Compound & Space group & System & Method & Remark & Result \\
\hline
beta-RbSmMo$_2$O$_8$ & - & Ba$_{Rb}$ & r2SCAN with HSE06 band edges & further charges may be stable; 4f levels left out & transition level above valence band (+1/0) 3.94 eV; transition level below conduction band (+1/0) 1.17 eV \\
yttrium(III) fluoride & P$\bar{3}$c1, #165 & Zr$_{Y}$ & r2SCAN with HSE06 band edges & - & transition level above valence band (-2/-3) 8.85 eV; transition level below conduction band (-2/-3) 1.17 eV \\
KLaTe$_2$ & R$\bar{3}$m, #166 & V$_{La}$ & HSE & further charges may be stable & transition level above valence band (+3/+2) 0.31 eV; transition level below conduction band (+3/+2) 1.89 eV; transition level above valence band (+2/+1) 0.49 eV; transition level below conduction band (+2/+1) 1.72 eV; transition level above valence band (+1/-1) 1.07 eV; transition level below conduction band (+1/-1) 1.13 eV \\
Pb2SmAl3O8 & Pn-3m & Sm on Pb's site & r2SCAN with HSE06 band edges & further charges may be stable; The perfect crystal gains by a distortion that a defect or a carrier set off in another calculation, so it is probably unstable at 0 K, and these numbers are for the undistorted form; 4f levels left out & transition level above valence band (+1/0) 3.47 eV; transition level below conduction band (+1/0) 0.60 eV \\
zinc-blende GaN & F-43m & N on Ga's site & HSE & - & transition level above valence band (0/-1) 2.27 eV; transition level below conduction band (0/-1) 0.73 eV \\
B-type scandium sesquioxide & C2/m, #12 & Zr$_{Sc}$, site 4i at 0.14 0 0.49 & HSE & further charges may be stable & transition level above valence band (+1/0) 4.81 eV; transition level below conduction band (+1/0) 0.42 eV \\
Ba$_2$GaGeN & P2$_1$/m, #11 & H$_{i}$ & r2SCAN+rVV10 with HSE06 band edges & - & transition level above valence band (+1/0) 0.37 eV; transition level below conduction band (+1/0) 0.01 eV \\
defect chalcopyrite zinc aluminum telluride & - & V$_{Te}$ & HSE & - & transition level above valence band (+2/0) 0.66 eV; transition level below conduction band (+2/0) 1.78 eV; transition level above valence band (0/-2) 1.73 eV; transition level below conduction band (0/-2) 0.71 eV \\
NdBi$_2$O$_4$Br & P4/mmm, #123 & V$_{Nd}$ & r2SCAN with HSE06 band edges & further charges may be stable; 4f levels left out & transition level above valence band (+2/-2) 0.80 eV; transition level below conduction band (+2/-2) 1.34 eV; transition level above valence band (-2/-3) 0.96 eV; transition level below conduction band (-2/-3) 1.18 eV \\
AlN glass & - & Yb$_{Al}$, mean over sites & HSE & this method failed its lab check in oxides; a learned potential made the glass; the carrier often lies away from the defect & transition level above valence band (+1/0) 0.39 eV; transition level below conduction band (+1/0) 3.13 eV \\
hexagonal trilithium phosphide & P6$_3$/mmc, #194 & Li$_{i}$ & HSE & - & transition level above valence band (+1/0) 1.27 eV; transition level below conduction band (+1/0) 0.04 eV \\
Ca$_3$BN$_3$ & P4/mmm, #123 & O$_{N}$, site 1c at 0.5 0.5 0 & r2SCAN with HSE06 band edges & - & transition level above valence band (+1/0) 1.30 eV; transition level below conduction band (+1/0) 0.02 eV \\